* MgTe [Cmcm]: r2SCAN+rVV10 density of states effective mass of holes 1.5 mₑ, valence band effective density of states N_v at room temperature 4.6e+19 per cm³, valence-band separation E_v1 − E_v2 0.31 eV
* CrV2Cl6 (chromium vanadium chloride) [P-1]: r2SCAN+U+rVV10 density of states effective mass of holes 9.3 mₑ, valence band effective density of states N_v at room temperature 7.2e+20 per cm³, spacing between the uppermost valence band and the next one of like spin 0.27 eV
* Pd2Se3 (palladium selenide) [Cmcm]: r2SCAN+rVV10 density of states effective mass of holes 1.7 mₑ, valence band effective density of states N_v at room temperature 5.4e+19 per cm³, valence-band separation E_v1 − E_v2 0.31 eV
* MnTiSe3 (manganese titanium selenide) [P21/m]: r2SCAN+rVV10 density of states effective mass of holes 2.0 mₑ, valence band effective density of states N_v at room temperature 7.2e+19 per cm³, spacing between the uppermost valence band and the next one of like spin 0.13 eV
* ordered Hf0.5Zr0.5S2 [C2/m]: r2SCAN+rVV10 density of states effective mass of holes 3.0 mₑ, valence band effective density of states N_v at room temperature 1.3e+20 per cm³, valence-band separation E_v1 − E_v2 0.02 eV
* C7H3NO4Pb [P21/c]: r2SCAN+rVV10 density of states effective mass of holes 5.6 mₑ, valence band effective density of states N_v at room temperature 3.4e+20 per cm³, valence-band separation E_v1 − E_v2 0.00 eV
* thallium selenite [C2/m]: r2SCAN+rVV10 density of states effective mass of holes 1.8 mₑ, valence band effective density of states N_v at room temperature 6.2e+19 per cm³, valence-band separation E_v1 − E_v2 0.31 eV
* MgV2Cl6 (magnesium vanadium chloride) [C2/m]: r2SCAN+U+rVV10 density of states effective mass of holes 9.0 mₑ, valence band effective density of states N_v at room temperature 6.8e+20 per cm³, spacing between the uppermost valence band and the next one of like spin 0.00 eV
* BiHgSbS4 [C2/m]: r2SCAN+rVV10 density of states effective mass of holes 0.68 mₑ, valence band effective density of states N_v at room temperature 1.4e+19 per cm³, valence-band separation E_v1 − E_v2 0.11 eV
* FeC6N2H4Br2 [Pmc21]: r2SCAN+rVV10 density of states effective mass of holes 13 mₑ, valence band effective density of states N_v at room temperature 1.2e+21 per cm³, spacing between the uppermost valence band and the next one of like spin 0.00 eV
* C2H6CuISe [P21/c]: r2SCAN+rVV10 density of states effective mass of holes 4.3 mₑ, valence band effective density of states N_v at room temperature 2.3e+20 per cm³, valence-band separation E_v1 − E_v2 0.00 eV
* Cd(O2)Cl2 [C2/m]: r2SCAN+rVV10 density of states effective mass of holes 15 mₑ, valence band effective density of states N_v at room temperature 1.5e+21 per cm³, spacing between the uppermost valence band and the next one of like spin 0.01 eV
* K(NH3)2Cl [C2/c]: r2SCAN+rVV10 density of states effective mass of holes 12 mₑ, valence band effective density of states N_v at room temperature 1e+21 per cm³, valence-band separation E_v1 − E_v2 0.00 eV
* ordered TiI1.5Cl0.5 [Pmn21]: r2SCAN+U+rVV10 density of states effective mass of holes 9.1 mₑ, valence band effective density of states N_v at room temperature 6.9e+20 per cm³, spacing between the uppermost valence band and the next one of like spin 0.00 eV
* RuBi4Br2 (ruthenium bismuth bromide) [C2/m]: r2SCAN+rVV10 density of states effective mass of holes 7.0 mₑ, valence band effective density of states N_v at room temperature 4.6e+20 per cm³, valence-band separation E_v1 − E_v2 0.21 eV
* CuI2Cl [P21/m]: r2SCAN+rVV10 density of states effective mass of holes 2.3 mₑ, valence band effective density of states N_v at room temperature 8.8e+19 per cm³, valence-band separation E_v1 − E_v2 0.00 eV
* platinum(II) sulfate [Cc]: r2SCAN+rVV10 density of states effective mass of holes 17 mₑ, valence band effective density of states N_v at room temperature 1.7e+21 per cm³, valence-band separation E_v1 − E_v2 0.00 eV
* ZnAu2F8 (zinc gold fluoride) [C2/m]: r2SCAN+rVV10 density of states effective mass of holes 9.4 mₑ, valence band effective density of states N_v at room temperature 7.2e+20 per cm³, valence-band separation E_v1 − E_v2 0.01 eV